First-principles data

- rhombohedral tellurium trioxide (11-20) on trigonal tellurium(10-10): r2SCAN+rVV10 with HSE06 band edges valence band offset ΔE_v (positive if lower in Te) -3.57 eV, conduction band offset ΔE_c (positive if lower in Te) -0.839 eV
- cubic strontium sulfide (100) on tetragonal gold(I) iodide (001): r2SCAN+rVV10 with HSE06 band edges valence band offset ΔE_v (positive if lower in AuI) -0.113 eV, conduction band offset ΔE_c (positive if lower in AuI) 1.20 eV
- cubic cadmium sulfide (111)A on cubic gallium arsenide (111)B, fit 3: r2SCAN+rVV10 (remark: not checked against measurements) valence band offset ΔE_v (positive if lower in GaAs) -1.61 eV, conduction band offset ΔE_c (positive if lower in GaAs) -1.02 eV
- hexagonal SrTa4O11(10-12) on orthorhombic calcium chloride (010): r2SCAN+rVV10 with HSE06 band edges valence band offset ΔE_v (positive if lower in CaCl2) -0.09 eV, conduction band offset ΔE_c (positive if lower in CaCl2) -2.22 eV
- rhombohedral alumina(0001) on trigonal CaMg2Sb2(0001): r2SCAN+rVV10 with HSE06 band edges valence band offset ΔE_v (positive if lower in CaMg2Sb2) -4.53 eV, conduction band offset ΔE_c (positive if lower in CaMg2Sb2) 2.49 eV
- tetragonal lutetium orthovanadate (100) on rhombohedral RbDyO2(0001): r2SCAN+rVV10 with HSE06 band edges (remark: 4f levels left out) valence band offset ΔE_v (positive if lower in RbDyO2) -3.37 eV, conduction band offset ΔE_c (positive if lower in RbDyO2) -3.98 eV
- cubic boron arsenide (111)B on trigonal bismuth phosphate (0001): r2SCAN+rVV10 with HSE06 band edges valence band offset ΔE_v (positive if lower in BiPO4) 4.07 eV, conduction band offset ΔE_c (positive if lower in BiPO4) 0.739 eV
- orthorhombic zirconia(100) on monoclinic hafnium triselenide (001): r2SCAN+rVV10 with HSE06 band edges valence band offset ΔE_v (positive if lower in HfSe3) -2.05 eV, conduction band offset ΔE_c (positive if lower in HfSe3) 2.62 eV
- tetragonal strontium disulfide (100) on cubic tin telluride (100), fit 2: r2SCAN+rVV10 with HSE06 band edges valence band offset ΔE_v (positive if lower in SnTe) -1.16 eV, conduction band offset ΔE_c (positive if lower in SnTe) 0.959 eV
- cubic potassium magnesium fluoride (100) on cubic cesium hydride (100): r2SCAN+rVV10 with HSE06 band edges valence band offset ΔE_v (positive if lower in CsH) -4.35 eV, conduction band offset ΔE_c (positive if lower in CsH) 2.23 eV
- F-43m BeSe(110) on P-4m2 HgCdTe2(112) [zincblende (110)]: r2SCAN+rVV10 with HSE06 band edges valence band offset ΔE_v (positive if lower in HgCdTe2) -1.00 eV, conduction band offset ΔE_c (positive if lower in HgCdTe2) 1.90 eV
- trigonal magnesium chloride (0001) on rhombohedral indium monoselenide (0001): r2SCAN+rVV10 with HSE06 band edges valence band offset ΔE_v (positive if lower in InSe) -3.27 eV, conduction band offset ΔE_c (positive if lower in InSe) 2.61 eV
- Cccm SrGa2Te4(010) on P63/mmc WSe2(0001): r2SCAN+rVV10 with HSE06 band edges valence band offset ΔE_v (positive if lower in WSe2) 1.00 eV, conduction band offset ΔE_c (positive if lower in WSe2) 0.432 eV
- P312 SrGeTeO6(11-22) on Cmc21 Ag5SbS4(110): r2SCAN+rVV10 with HSE06 band edges valence band offset ΔE_v (positive if lower in Ag5SbS4) -2.37 eV, conduction band offset ΔE_c (positive if lower in Ag5SbS4) 1.39 eV
- P-4m2 AlInAs2(112) [zincblende (110)] on P-4m2 AlInP2(112) [zincblende (110)], fit 2: r2SCAN+rVV10 with HSE06 band edges (remark: not checked against measurements) valence band offset ΔE_v (positive if lower in AlInP2) 0.56 eV, conduction band offset ΔE_c (positive if lower in AlInP2) -0.23 eV
- cubic beryllium telluride (100) on tetragonal magnesium germanium phosphide (001), fit 2: r2SCAN+rVV10 (remark: not checked against measurements) valence band offset ΔE_v (positive if lower in MgGeP2) 0.72 eV, conduction band offset ΔE_c (positive if lower in MgGeP2) 1.07 eV
- P-3m1 MgBr2(0001) on F-43m AlAs(110): r2SCAN+rVV10 with HSE06 band edges valence band offset ΔE_v (positive if lower in AlAs) -2.16 eV, conduction band offset ΔE_c (positive if lower in AlAs) 1.32 eV
- tetragonal silver gallium sulfide (101) on tetragonal magnesium silicon arsenide (101), fit 2: r2SCAN+rVV10 with HSE06 band edges (remark: this method missed its lab check) valence band offset ΔE_v (positive if lower in MgSiAs2) -0.35 eV, conduction band offset ΔE_c (positive if lower in MgSiAs2) 0.16 eV
- F-43m AlP(110) on P-4m2 Ga2AsP(112) [zincblende (110)], fit 2: r2SCAN+rVV10 (remark: not checked against measurements) valence band offset ΔE_v (positive if lower in Ga2AsP) -0.90 eV, conduction band offset ΔE_c (positive if lower in Ga2AsP) -0.41 eV
- cubic ruthenium monosilicide (110) on trigonal silica(10-11), fit 2: r2SCAN+rVV10 with HSE06 band edges valence band offset ΔE_v (positive if lower in SiO2) 4.13 eV, conduction band offset ΔE_c (positive if lower in SiO2) -3.04 eV
- tetragonal barium tungstate (001) on orthorhombic gold(III) oxide (110): r2SCAN+rVV10 with HSE06 band edges valence band offset ΔE_v (positive if lower in Au2O3) -1.41 eV, conduction band offset ΔE_c (positive if lower in Au2O3) 2.30 eV
- cubic gallium arsenide (110) on cubic zinc gallate (110): r2SCAN+rVV10 with HSE06 band edges valence band offset ΔE_v (positive if lower in ZnGa2O4) 3.33 eV, conduction band offset ΔE_c (positive if lower in ZnGa2O4) 0.218 eV
- silica(100) (P4_12_12) on orthorhombic phosphorus pentoxide (100): r2SCAN+rVV10 with HSE06 band edges valence band offset ΔE_v (positive if lower in P2O5) -2.41 eV, conduction band offset ΔE_c (positive if lower in P2O5) -2.46 eV
- tetragonal InGaP2(001) [zincblende (100)] on orthorhombic palladium disulfide (001): r2SCAN+rVV10 with HSE06 band edges valence band offset ΔE_v (positive if lower in PdS2) 0.33 eV, conduction band offset ΔE_c (positive if lower in PdS2) 1.20 eV
- cubic boron arsenide (110) on cubic ruthenium monosilicide (110): r2SCAN+rVV10 with HSE06 band edges valence band offset ΔE_v (positive if lower in RuSi) -0.397 eV, conduction band offset ΔE_c (positive if lower in RuSi) 0.661 eV
- cubic indium phosphide (100) on tetragonal cadmium tin arsenide (100), fit 3: hybrid DFT (HSE06) (remark: not checked against measurements) valence band offset ΔE_v (positive if lower in CdSnAs2) -0.48 eV, conduction band offset ΔE_c (positive if lower in CdSnAs2) 0.72 eV
- orthorhombic zinc orthostannate (001) [spinel (100)] on cubic zinc rhodium oxide (100): r2SCAN+rVV10 with HSE06 band edges valence band offset ΔE_v (positive if lower in ZnRh2O4) -1.01 eV, conduction band offset ΔE_c (positive if lower in ZnRh2O4) -1.13 eV
- orthorhombic barium bromide (100) on hexagonal barium nickelate (11-20): r2SCAN+rVV10 with HSE06 band edges valence band offset ΔE_v (positive if lower in BaNiO3) 1.37 eV, conduction band offset ΔE_c (positive if lower in BaNiO3) 3.37 eV
- tetragonal silver indium telluride (110) on cubic zinc sulfide (110): r2SCAN+rVV10 with HSE06 band edges valence band offset ΔE_v (positive if lower in ZnS) 1.25 eV, conduction band offset ΔE_c (positive if lower in ZnS) -1.36 eV
- rhombohedral RbLaO2(10-14) on cubic lithium sulfide (110): r2SCAN+rVV10 with HSE06 band edges valence band offset ΔE_v (positive if lower in Li2S) -0.92 eV, conduction band offset ΔE_c (positive if lower in Li2S) -0.50 eV
- rhombohedral RbErS2(10-14) on tetragonal scandium phosphate (110): r2SCAN+rVV10 with HSE06 band edges (remark: 4f levels left out) valence band offset ΔE_v (positive if lower in ScPO4) 3.31 eV, conduction band offset ΔE_c (positive if lower in ScPO4) -0.23 eV
- cubic strontium telluride (100) on trigonal SrMg2N2(0001): r2SCAN+rVV10 with HSE06 band edges valence band offset ΔE_v (positive if lower in SrMg2N2) -0.48 eV, conduction band offset ΔE_c (positive if lower in SrMg2N2) -1.23 eV